Calculated properties

| crystal | symmetry | method | result |
|---|---|---|---|
| VSrF6 | P-1, no. 2 | r2SCAN+U shifted to the HSE06 gap | refractive index at long wavelengths 1.61; electronic permittivity 2.60; refractive index at 589 nm 1.63; birefringence at long wavelengths 0.060; birefringence at 589 nm 0.064; Abbe number 42 |
| CoBiTeO6 | P-31c, no. 163 | HSE06 | computed least direct gap 3.36 eV; computed band gap with spin-orbit coupling 2.98 eV; computed least direct gap with spin-orbit coupling 3.13 eV |